When BMgPtRh<sub>2</sub> (P4/mmm, No. 123) is calculated with r²SCAN, the total spin magnetization with SOC is 0.25 μB per formula unit.
We ran r²SCAN+U on Cu<sub>2</sub>CmO<sub>4</sub> (I4<sub>1</sub>/a, No. 88) and found that its copper 3d occupation number per atom is 9.2, its occupied Cu 3d band centre relative to the VBM is -4.15 eV, its Cm 6d orbital occupancy per atom is 1.2, its centroid of the occupied Cm 6d PDOS (VBM set to zero) is -3.51 eV, its Cm 5f orbital occupancy per atom is 7.1 and its centroid of the occupied Cm 5f PDOS (VBM set to zero) is -0.83 eV.
We ran r²SCAN on CoRuS<sub>4</sub> (P2<sub>1</sub>/c, No. 14) and found that its nearest-neighbour S–S distance is 2.10 angstrom, its NN Co–S separation is 2.31 angstrom and its NN Ru–S separation is 2.35 angstrom.
When Ca2TeS (P63/mmc) is calculated with r²SCAN+rVV10, the average Bader volume of Ca is 14.0 Å^3, the average Bader volume of Te is 45.5 Å^3 and the average Bader volume of S is 35.4 Å^3.
When CaNiO<sub>8</sub>Se<sub>2</sub> (R-3, No. 148) is calculated with r²SCAN+U, the magnetisation μ<sub>0M</sub> is 0.16 T.
When Hf4Pd15Au (P4/mmm) is calculated with r²SCAN, the Fermi-level density of states is 0.20 per eV per atom.
We ran r²SCAN on N<sub>4</sub>Th<sub>2</sub>Ti (Cmce, No. 64) and found that its E_above_hull is 0.0 meV per atom, its crystal binding energy relative to isolated atoms is 6.95 eV per atom, its ρ<sub>calc</sub> is 9.69 g/cm3 and its E<sub>form</sub> (SOC) is -1.841 eV per atom.
We ran r²SCAN + SOC on LiTaO2F2 (P21/c) and found that its spin splitting of the valence band is 0.00 meV, its spin-splitting parameter α of the valence band is 0.00 eV Å, its spin-splitting energy ΔE (CB) is 0.00 meV and its spin-splitting strength α in the conduction band is 0.00 eV Å.
We ran r²SCAN on the (205) surface of PdZnP2 (Pca21) (remark: perhaps lowered by a distortion) and found that its specific surface energy is 0.75 J/m^2.
When Ir<sub>3</sub>RuZr<sub>4</sub> (I4/mmm, No. 139) is calculated with r²SCAN, the average Zr Bader charge is 1.69 e, the average Ru Bader charge is -1.16 e and the average Ir Bader charge is -1.87 e.
When dizirconium silicide (I4/mcm, No. 140) is calculated with r²SCAN, the max. phonon frequency is 340 cm⁻¹, the centroid of the phonon DOS is 212 cm⁻¹, the Debye temperature Θ<sub>D</sub> based on the mean phonon frequency ⟨ω⟩ is 407 K, the maximum phonon gap width Δω<sub>max</sub> is 43 cm⁻¹, the zero-point energy (ZPE) is 39.4 meV per atom and the specific heat at constant volume at 298 K is 0.323 J/(g K).
We ran r²SCAN on Ni<sub>7</sub>P<sub>4</sub> (P-6m2, No. 187) and found that its ρ<sub>calc</sub> is 7.12 g/cm3, its E<sub>hull</sub> (compound itself excluded from the hull) is 95 meV per atom, its crystal binding energy relative to isolated atoms is 4.62 eV per atom and its DOS at E<sub>F</sub> is 0.66 per eV per atom.
When Hf<sub>2</sub>NbTe<sub>2</sub> (I4/mmm, No. 139) is calculated with r²SCAN with the coupling to phonons, the electronic heat capacity coefficient γ<sub>el</sub> (r2SCAN functional) is 7.23 mJ/(mol K²).
We ran LDA on FeIr7 (I4/mmm) and found that its density of electronic states g(E) within roughly 0.4 eV on either side of the Fermi level is 0.970 states/eV per atom and its maximum local spin moment is 2.576 μB.
When melt-quenched amorphous 44.6SnO<sub>2</sub>-41.1ZnO-14.3Ga<sub>2</sub>O<sub>3</sub> (mol%) is calculated with r²SCAN (remark: a learned potential made the glass), the zero-frequency dielectric constant is 13.422.
When Bi<sub>2</sub>Pt<sub>5</sub> (C2/c, No. 15) is calculated with r²SCAN, the main component V<sub>zz</sub> of the EFG tensor at Bi is -16.7 ×10²¹ V/m², the asymmetry parameter of the electric field gradient at Bi is 0.54, the absolute value of the nuclear quadrupole coupling constant of bismuth is 170 MHz and the position of the highest-frequency peak in the bismuth NQR spectrum is 27.7 MHz.